Y3Rh4As4 (Immm) / r2SCAN / ΔEf: -1.1 eV atom⁻¹
CoPd₃Ni₈ (C2/m) / PET-OMat-S (machine-learned potential) / ΔEf: 0.0 eV atom⁻¹
ReCoOs2 (Cmcm) / r2SCAN / ΔEf: 0.0 eV atom⁻¹
BaNi₂As₂ (C2/c) / r2SCAN / ΔEf: -0.7 eV atom⁻¹
Hf₄Si₃GeS₄ (I4̄2m) / SCAN (remark: doubtful: it includes the strain energy of another functional's geometry) / ΔEf: -1.2 eV atom⁻¹
GdRh2Si2 (I4/mmm) / PBE / ΔEf: -1.1 eV atom⁻¹
ThCr2Si2-type BaPd2As2 (I4/mmm) / optB88-vdW / ΔEf: -0.8 eV atom⁻¹
TiCuZnIn (F4̄3m) / SCAN (remark: doubtful: it includes the strain energy of another functional's geometry) / ΔEf: -0.1 eV atom⁻¹
La3Al2Sn4 (C2/m) / r2SCAN / ΔEf: -0.6 eV atom⁻¹
LiZnTiF₇ (R3) / r2SCAN / ΔEf: -3.2 eV atom⁻¹
Ba₉Sc₂Si₆O₂₄ (R3̄) / r2SCAN / ΔEf: -3.3 eV atom⁻¹
AgAuAl (Amm2) / PET-OMat-S (machine-learned potential) / ΔEf: -0.2 eV atom⁻¹
ThNiAs₂ (P4/nmm) / r2SCAN / ΔEf: -1.0 eV atom⁻¹
BaMnZnF₆ (P312) / rMS-RPBEl / ΔEf: -2.8 eV atom⁻¹
TeSeO4 (P-1) / rev-vdW-DF2 / ΔEf: -1.0 eV atom⁻¹
KLaZr₂O₆ (P4/mmm) / r2SCAN / ΔEf: -3.5 eV atom⁻¹
NiAlGe (F4̄3m) / LDA / ΔEf: -0.5 eV atom⁻¹
NiMn₂Te₃ (P2₁/m) / r²SCAN+rVV10 / ΔEf: -0.4 eV atom⁻¹
Y₂Zr₂N₃ (C2/m) / r2SCAN / ΔEf: -1.7 eV atom⁻¹
HoZn3P3 (P63/mmc) / r2SCAN / ΔEf: -0.8 eV atom⁻¹
MgHf₄N₅ (I4/m) / r2SCAN / ΔEf: -1.8 eV atom⁻¹
Rb3La2SmTe6 (C2/m) / r²SCAN+rVV10 / ΔEf: -1.7 eV atom⁻¹
Hf₄CoBi₂ (I4/mcm) / PET-OMat-S (machine-learned potential) / ΔEf: -0.3 eV atom⁻¹
TiNb₂O₅ (P1̄) / r²SCAN+U / ΔEf: -2.9 eV atom⁻¹
(As2)(As4S4) (P-4m2) / HSE06+D3 / ΔEf: 0.2 eV atom⁻¹
germanium(II) sulfide (P2₁/m) / r²SCAN+rVV10 / ΔEf: -0.3 eV atom⁻¹; vs expt.: GeS (Pnma): formation enthalpy -69 kJ/mol (298 K)
Sr3Ni4Sn4 (I-43m) / r2SCAN / ΔEf: -0.4 eV atom⁻¹
cadmium selenochromite spinel / r²SCAN+U / ΔEf: -0.7 eV atom⁻¹
AgAuSe (C2/m) / r2SCAN / ΔEf: -0.1 eV atom⁻¹
Cs₂IrClBr₅ (I4mm) / HSE06 (remark: doubtful: it includes the strain energy of another functional's geometry) / ΔEf: -1.2 eV atom⁻¹
WV₃S₄Se₂Te₂ (P3m1) / rev-vdW-DF2 / ΔEf: -0.7 eV atom⁻¹
Mn₂ZnAs₂ (P3̄m1) / LAK / ΔEf: -0.3 eV atom⁻¹